Calculated properties

| compound | space group | functional | compression modulus [GPa] |
|---|---|---|---|
| Ag2In8As7Te3 | C2, no. 5 | DFT (r2SCAN) | 52 |